DFT results

Crystal	Symmetry	Theory	Remark	Result
ilmenite-type zinc metastannate	R-3	HSE06 hybrid DFT	-	volume of the conventional unit cell (hexagonal axes) 342.6 Å³; number of formula units Z 6
Rb3BiF6	R3	vdW-DF-cx	-	volume of the conventional unit cell (hexagonal axes) 645.7 Å³; number of formula units Z 3
cubic barium calcium tungstate	-	r2SCAN meta-GGA	-	volume of the conventional unit cell 593.6 Å³; number of formula units Z 4; volume per atom 14.84 Å³
CuB4O7 (copper tetraborate)	Cmcm	r²SCAN+U	-	volume of the conventional unit cell (48 atoms) 357.6 Å³; volume per atom 7.450 Å³
Ba2Cd4Si3GeO14	Pm	DFT (PBEsol)	-	volume of the conventional unit cell (24 atoms) 384.8 Å³
MgCdZn8O10	Cmmm	DFT (PBEsol)	doubtful: it relaxed to a cell whose proportions differ from the given one's by over 8%	volume of the conventional unit cell 404.8 Å³; number of atoms in the cell 40
Fe3Co2	Fmmm	DFT (PBEsol)	-	volume of the conventional unit cell (Z = 4) 217.3 Å³
LaAu2B2C	I4/mmm	HSE06 hybrid DFT	-	volume of the conventional unit cell (12 atoms) 174.2 Å³; volume per atom 14.52 Å³
Li3MgGeP3	Cc	r2SCAN meta-GGA	-	volume of the conventional unit cell 587.2 Å³; number of atoms in the cell 32
MnTiN2	I41/amd	r2SCAN meta-GGA	-	volume of the conventional unit cell (Z = 4) 152.8 Å³
titanium dioxide-II	Pbcn	DFT (PBEsol)	-	volume of the conventional unit cell 121.7 Å³; number of atoms in the cell 12
MgTiZn2	P4/mmm	r2SCAN meta-GGA	-	volume of the conventional unit cell (4 atoms) 63.88 Å³; volume per atom 15.97 Å³
Pb3Sn2O7	I4/mmm	DFT (PBEsol)	-	volume of the conventional unit cell (24 atoms) 346.2 Å³
Hf4AgZnAl2Ga4	P-1	PET-OMAD-S (machine-learned potential)	-	volume of the conventional unit cell 198.8 Å³; number of atoms in the cell 12
Cu2ZrS3	C2/m	r2SCAN meta-GGA	-	volume of the conventional unit cell (24 atoms) 451.9 Å³; volume per atom 18.83 Å³
GeS2 (germanium disulfide)	P2_1/c	DFT-LDA	-	volume of the conventional unit cell 267.0 Å³; number of formula units Z 4